Simulation summary

- Ti4CO5(001) in C2/m, No. 12: r²SCAN work function Φ 4.89 eV
- GaScBiO4(01-15) in R-3m, No. 166: r²SCAN work function Φ 3.20 eV
- LaBr2, selenium on the bromine site in a sheet, 1 of 24 replaced: GGA-PBEsol (remark: doubtful) work function Φ 4.07 eV
- GdPtP, (11-20) film, about 10 Å thick, with La for the outermost Gd: GGA-PBEsol work function Φ 3.52 eV
- Pd5Cs9C5(11-20) in R-3, No. 148: r²SCAN work function Φ 0.98 eV
- AgTi2(101) in I4/mmm, No. 139, Ti termination above Ti: r²SCAN work function Φ 3.60 eV
- W4Si3(110) in I-43d, No. 220: r²SCAN work function Φ 4.55 eV
- Ni7La2(0001) in R-3m, No. 166, a half-occupied layer of Ni termination above La: r²SCAN work function Φ 2.73 eV
- AlY2Si2(011) in Immm, No. 71, a half-occupied layer of Al termination above YSi: r²SCAN work function Φ 3.83 eV
- GaCu2Ba(0001) in R-3m, No. 166, Cu termination above Ga: r²SCAN work function Φ 4.58 eV
- CsCl-type RuHf(111), a half-occupied layer of Ru termination above Hf: r²SCAN work function Φ 3.75 eV
- stannite HgCu2SiTe4(110), Te termination above 2 Cu: r2SCAN+rVV10 work function Φ 5.18 eV
- Ga4Cd2Cu5Na(001) in P4/mbm, No. 127: r²SCAN work function Φ 3.69 eV
- Sn3Ag5(110) in Cmcm, No. 63: r²SCAN work function Φ 4.27 eV
- ZrRu6P4 in P-6m2, (10-10) surface, ending in half a plane of Ru over 2 P: r²SCAN work function Φ 4.45 eV
- Rh2NiLa2(001) in Cmce, No. 64, a half-occupied layer of La termination above Ni: r²SCAN work function Φ 2.86 eV